Simulation summary

W3MoS2Se6 in P3m1
functional: PBE+D3(BJ)
volume of the conventional unit cell (12 atoms): 230.1 Å³

tetragonal perovskite SrSnO3
functional: SevenNet-0 (machine-learned potential)
cell volume V (Z = 4): 275.2 Å³